Simulation summary

With GGA-PBEsol, we obtain for wurtzite CdTe a cell volume (Z = 2) of 138.9 Å³ and a volume per atom of 34.73 Å³.
Calculations on HfNbRh6 (space group P4/mmm) with r2SCAN meta-GGA yield a unit-cell volume (Z = 1) of 117.8 Å³.
With r2SCAN meta-GGA, we obtain for ScGeSi (space group Cmcm) a volume of the unit cell (12 atoms) of 211.4 Å³.
With SevenNet-l3i5 (machine-learned potential), we obtain for Zr6CdGa (space group Pm-3) a unit-cell volume (8 atoms) of 173.0 Å³.
With r2SCAN meta-GGA, we obtain for Ag2Ga2Se3Te (space group C2) a cell volume V of 420.1 Å³, a number of formula units Z of 2 and a volume per atom of 26.25 Å³.
With PBE+U, we obtain for cubic perovskite SnHfO3 a unit cell volume (5 atoms) of 70.83 Å³.
Calculations on TiNbSi2 (space group Pmmm) with PW91 yield a volume of the unit cell of 61.45 Å³ and a number of atoms in the cell of 4.
With r2SCAN+rVV10, we obtain for MgInCl3 (space group R3m) a conventional cell volume (hexagonal axes) of 362.4 Å³ and a number of atoms in the cell of 15.
With SevenNet-l3i5 (machine-learned potential), we obtain for Pb4FeTaO8 (space group Cmmm) a cell volume V (28 atoms) of 418.6 Å³.
Calculations on In2STe2 (space group R-3m) with r2SCAN+rVV10 yield a volume of the conventional unit cell (hexagonal axes, 15 atoms) of 427.5 Å³.
Calculations on BaAu2 (space group P6/mmm) with PW91 yield a volume of the unit cell of 86.89 Å³ and a number of formula units Z of 1.
Calculations on Pb2HfSnO6 (space group P4/mmm) with GGA-PBEsol yield a unit cell volume of 137.0 Å³, a number of atoms in the cell of 10 and a volume per atom of 13.70 Å³.
With GGA-PBEsol, we obtain for Th2RuN2 (space group I4/mmm) a volume of the conventional unit cell of 161.8 Å³, a number of atoms in the cell of 10 and a volume per atom of 16.18 Å³.
With MACE-MPA-0+D3(BJ) (machine-learned potential), we obtain for Rb2TeBr6 (space group I4/m) a cell volume V of 633.6 Å³ and a number of atoms in the cell of 18.
Calculations on Rb5IO6 (space group Cm) with r2SCAN meta-GGA yield a conventional cell volume (24 atoms) of 470.2 Å³.
With r2SCAN meta-GGA, we obtain for Mn2GaCr3Se8 (space group R-3m) a unit cell volume (hexagonal axes) of 914.3 Å³ and a number of atoms in the cell of 42.
With r2SCAN meta-GGA, we obtain for tetragonal scheelite BiVO4 a unit cell volume of 305.8 Å³ and a number of atoms in the cell of 24.
With r2SCAN+rVV10, we obtain for Fr2SeBr4 (space group I4/mmm) a volume of the conventional unit cell of 605.2 Å³ and a number of atoms in the cell of 14.
Calculations on SnSi5Ge8 (space group Cm) with MACE-MPA-0 (machine-learned potential) yield a conventional cell volume of 639.6 Å³ and a number of formula units Z of 2.
Calculations on Ag2SmO4 (space group I41/a) with GGA-PBE yield a unit cell volume (28 atoms) of 375.5 Å³ and a volume per atom of 13.41 Å³.
With PBE0, we obtain for MgThF6 (space group Fm-3m) a volume of the unit cell of 601.9 Å³ and a number of atoms in the cell of 32.
With GGA-PBE, we obtain for KPb2Cl5 (space group P21/c) (remark: it relaxed far from the starting structure) a cell volume of 938.2 Å³, a number of formula units Z of 4 and a volume per atom of 29.32 Å³.
Calculations on cubic ZrO2 (space group Fm-3m) with GGA-PBE yield a unit cell volume (Z = 4) of 133.9 Å³.
With HSE06+D3(BJ), we obtain for ZrS2 (space group P63mc) a unit cell volume (Z = 2) of 129.9 Å³.